r2SCAN meta-GGA gives Sn4Si (I41/a) a unit cell volume of 636.4 Å³, a number of atoms in the cell of 20 and a volume per atom of 31.82 Å³.
PBE+D3(BJ) gives TaPF (P3m1) a unit cell volume (Z = 1) of 49.46 Å³ and a volume per atom of 16.49 Å³.
GGA-PBEsol predicts that Ba2Sn2S3O3 (Fmmm) has a unit cell volume of 774.9 Å³ and a number of atoms in the cell of 40.
PET-OMAD-S+D3(BJ) (machine-learned potential) predicts that GeSi3O8 (P3) has a unit cell volume (12 atoms) of 190.1 Å³.
GGA-PBEsol gives MoNb6N7 (R-3m) a unit cell volume (hexagonal axes) of 436.9 Å³ and a number of atoms in the cell of 42.
HSE06 hybrid DFT predicts that Ti6CoCu (I4/mmm) has a unit cell volume (16 atoms) of 243.8 Å³.
PBE0 gives ilmenite-type magnesium metastannate (R-3) a unit cell volume (hexagonal axes, 30 atoms) of 337.2 Å³.
DFT-LDA predicts that Pd2AuCu3 (P4/mmm) has a unit cell volume of 77.66 Å³ and a number of formula units Z of 1.
r2SCAN meta-GGA gives GdOsB2 (Pnma) a unit cell volume of 202.1 Å³, a number of atoms in the cell of 16 and a volume per atom of 12.63 Å³.
SevenNet-l3i5 (machine-learned potential) gives FeCoGa2 (P4/mmm) a unit cell volume (4 atoms) of 48.25 Å³.
r2SCAN meta-GGA predicts that Hf3W2Ge3C (P63/mcm) has a unit cell volume of 278.5 Å³ and a number of atoms in the cell of 18.
GGA-PBEsol predicts that Cu2AuCl3 (P-3m1) has a unit cell volume of 101.9 Å³ and a number of formula units Z of 1.
r2SCAN-L predicts that W4CuGa (I422) has a unit cell volume of 179.7 Å³ and a number of formula units Z of 2.
r2SCAN meta-GGA predicts that NbIrCoCu (F-43m) has a unit cell volume (16 atoms) of 217.0 Å³.
PET-OMat-S (machine-learned potential) gives HfSnC2 (P-4m2) a unit cell volume (4 atoms) of 65.76 Å³.
SOGGA11 gives Nb4Co (I4/m) a unit cell volume (10 atoms) of 164.5 Å³.
r2SCAN meta-GGA gives MnFe2Sn (Fm-3m) (remark: not the ground state; doubtful) a unit cell volume (16 atoms) of 225.2 Å³.
GGA-PBE predicts that TiO (Fm-3m) has a unit cell volume (Z = 4) of 78.69 Å³.
GGA-PBEsol predicts that Ni3Ir2PtCu9 (Cm) has a unit cell volume of 360.0 Å³, a number of formula units Z of 2 and a volume per atom of 12.00 Å³.
r2SCAN meta-GGA gives Ni3Os5 (P-6m2) a unit cell volume (Z = 1) of 103.0 Å³.
r2SCAN+U predicts that Mn4AsBr5 (P1) has a unit cell volume of 288.1 Å³ and a number of formula units Z of 1.
GGA-PBEsol predicts that Nb4InSnC2 (P-6m2) has a unit cell volume (Z = 1) of 124.1 Å³ and a volume per atom of 15.51 Å³.
r2SCAN meta-GGA predicts that marcasite-type FeSe2 (Pnnm) has a unit cell volume of 98.67 Å³ and a number of formula units Z of 2.
r2SCAN+rVV10 predicts that trirutile zinc tantalate has a unit cell volume of 204.8 Å³, a number of formula units Z of 2 and a volume per atom of 11.38 Å³.
r2SCAN meta-GGA gives Zn3BiI3 (Pm) a unit cell volume of 249.5 Å³, a number of atoms in the cell of 7 and a volume per atom of 35.65 Å³.
SevenNet-0 (machine-learned potential) gives tungsten digermanide (I4/mmm) a unit cell volume of 93.07 Å³ and a number of atoms in the cell of 6.
r2SCAN+rVV10 gives K3Sr2UTe6 (C2/m) a unit cell volume (24 atoms) of 907.4 Å³.
GGA-PBE predicts that HfNbTi2Si4 (Pmmm) has a unit cell volume of 126.3 Å³, a number of formula units Z of 1 and a volume per atom of 15.78 Å³.
rSCAN gives fcc platinum a unit cell volume (4 atoms) of 61.35 Å³ and a volume per atom of 15.34 Å³.
Stillinger-Weber (force field) predicts that Hg3CdS2Se2 (Cmm2) has a unit cell volume of 423.9 Å³ and a number of atoms in the cell of 16.
GGA-PBEsol gives RhNi2Al3 (P4/mmm) a unit cell volume (Z = 1) of 73.37 Å³.
PET-OMAD-S (machine-learned potential) predicts that WVB2 (Pmm2) (remark: doubtful: it relaxed to a cell whose proportions differ from the given one's by over 8%) has a unit cell volume (4 atoms) of 43.05 Å³.